Co3RuPtNi3 (Fmmm, no. 69) was studied in r²SCAN (remark: another spin order may be lower), where its net magnetic moment equals 10.35 μB per formula unit.

MgV4O5 (C2/m, no. 12) was studied in r²SCAN, where its net magnetic moment equals 0.00 μB per formula unit.

Within r2SCAN+rVV10, C8H7EuO9S (P-1, no. 2) is found to have a net magnetic moment of 6.00 μB per formula unit.

NdMn4Si2 (Cmmm, no. 65) was studied in r²SCAN (remark: 4f moments left out), where its net magnetic moment equals 0.00 μB per formula unit.

NbRhCo4 (F-43m, no. 216) was studied in HSEsol, where its net magnetic moment equals 7.85 μB per formula unit.

Sr2IrMnO6 (P21/c, no. 14) was studied in PBE+U (remark: another spin order may be lower), where its net magnetic moment equals 2.0 μB per formula unit.

Within r²SCAN, Ca2Al2Sn2O9 (Pbcn, no. 60) is found to have a net magnetic moment of 0.00 μB per formula unit.

Within r²SCAN, CdFe2S4 (I-4, no. 82) is found to have a net magnetic moment of 0.00 μB per formula unit.

Within r²SCAN, Hf7Ti2Ge2N8 (P-6m2) is found to have a net magnetic moment of 0.00 μB per formula unit.

Within r²SCAN, Zr2TiC3 (P-3m1, no. 164) is found to have a net magnetic moment of 0.00 μB per formula unit.

Within HSE06, YCo2Ni2Sn (Cmmm) (remark: another spin order may be lower) is found to have a net magnetic moment of 4.39 μB per formula unit.

Within PBE, VBO3 (vanadium borate) (P-1, no. 2) is found to have a net magnetic moment of 0.00 μB per formula unit.

Within PBE+U, CsYV2O7 (Pmc21) is found to have a net magnetic moment of 0.00 μB per formula unit.

Within PBEsol, IrInSn (P4/nmm, no. 129) is found to have a net magnetic moment of 0.00 μB per formula unit.

NdAuPb (P63mc, no. 186) was studied in r2SCAN+D3(BJ) (remark: another spin order may be lower), where its net magnetic moment equals 3.41 μB per formula unit.

Within r²SCAN, CaCu9Cd2 (P4/mbm, no. 127) is found to have a net magnetic moment of 0.00 μB per formula unit.